NaZnPO4 (sodium zinc phosphate) (Imma, orthorhombic) by r²SCAN → magnetic moment 0.0 μB/atom